Calculated properties

DFT-r2SCAN gives CrRu [P63/mmc] a bulk elastic modulus of 296 GPa.
PET-OMat-S (machine-learned potential) predicts that Ga2CrN3 [C2/m] has a bulk elastic modulus of 212 GPa.